Simulation summary

crystal  method  ε_d of occupied Ag states [eV]
chalcopyrite TlAgTe₂  r2SCAN meta-GGA  -4.01